DFT results

| Crystal | Symmetry | System | Functional | Remark | Result |
|---|---|---|---|---|---|
| KAcSe<sub>4</sub> | P4/nbm, #125 | - | r²SCAN+rVV10 | - | energy above hull 25 meV/atom; cohesive energy 4.01 eV/atom; density 5.39 g/cm³; formation energy with spin-orbit coupling -1.413 eV/atom |
| film of Ta on AlP(001) | - | - | r2SCAN | - | interface energy -0.310 J/m² |
| CoSn | P63/mmc | - | r2SCAN | - | volume 17.3 Å³ per atom |
| C2/m Ga<sub>4</sub>GeO<sub>8</sub>(001)/P4<sub>2</sub>/mnm GeO<sub>2</sub>(110) | - | - | r²SCAN+rVV10 | - | work of separation 2.30 J/m²; shortest distance across 1.89 Å; interface dipole -0.708 eV |
| LiBa<sub>4</sub>B<sub>3</sub>N<sub>6</sub> | Im-3m, #229 | - | r2SCAN | - | theoretical smallest direct gap 2.988 eV |
| VSb2Se4 | C2/m | neutral V vacancy (site 2 of 2), 28-atom cell | HISS | doubtful: the moment doesn't fit the electron count, so bands are partly filled on this k-mesh | theoretical widest gap near the Fermi level 1.408 eV; theoretical gap between filled and empty levels 0.000 eV; net spin moment of the cell 7.499 μB; largest spin moment on one atom 2.682 μB |
| beta-Al<sub>2</sub>TiO<sub>5</sub> | - | Mg<sub>Al</sub> | r²SCAN with HSE06 band edges | - | zero phonon line (electron capture at charge 0) 3.57 eV; relaxation energy (electron capture at charge 0) 1.51 eV; mean phonon energy (electron capture at charge 0) 71 meV; lower bound on the Huang Rhys factor (electron capture at charge 0) 21.4; classical barrier to nonradiative capture (electron capture at charge 0) 0.70 eV; emission peak if radiative (electron capture at charge 0) 2.06 eV |
| AgAuIn4 | P4/mmm | - | r2SCAN | - | states at Fermi level with spin-orbit coupling 0.33 per eV per atom |
| amorphous SnO<sub>2</sub>-doped In<sub>2</sub>O<sub>3</sub> (19.8 mol% SnO<sub>2</sub>) | - | - | r²SCAN with HSE06's shift | a learned potential made the glass | refractive index at 633 nm 2.144 |
| amorphous B<sub>23</sub>C<sub>25</sub>H<sub>11</sub>Si<sub>41</sub> (2.275 g/cc) | - | - | r2SCAN | a learned potential made the glass | static dielectric constant 13.103 |
| CaZn<sub>3</sub>Sn<sub>4</sub>O<sub>12</sub> | Im-3, #204 | - | r2SCAN | - | bulk over shear modulus 2.27; longitudinal sound speed 6.89 km/s; transverse sound speed 3.63 km/s; mean sound speed 4.06 km/s; Debye temperature 535 K; minimum lattice thermal conductivity 1.5 W/(m K) |
| Li<sub>4</sub>Si<sub>2</sub>H(010) slab | Cmmm, #65 | Li<sub>2</sub>H-terminated, with Li beneath | r2SCAN | - | work function 2.14 eV |